Task: estimate the a dielectric-dependent hybrid + SOC result for an YIn0.75Sc0.25O3/Sr0.5Ba0.5TiO3 heterostructure grown on Sr0.5Ba0.5TiO3(001).
Answer: VBO (YIn0.75Sc0.25O3 − Sr0.5Ba0.5TiO3) -0.218 eV, calculated E_g(YIn0.75Sc0.25O3) 5.49 eV and calculated E_g(Sr0.5Ba0.5TiO3) 3.29 eV

Q: What does a dielectric-dependent hybrid + SOC give for a CaTi0.25Sn0.75O3/K0.5Ag0.5Ta0.75Sb0.25O3 heterostructure grown on K0.5Ag0.5Ta0.75Sb0.25O3(001)?
A: The VBO (CaTi0.25Sn0.75O3 − K0.5Ag0.5Ta0.75Sb0.25O3) is -0.636 eV, the calculated E_g(CaTi0.25Sn0.75O3) is 5.451 eV and the calculated E_g(K0.5Ag0.5Ta0.75Sb0.25O3) is 3.874 eV.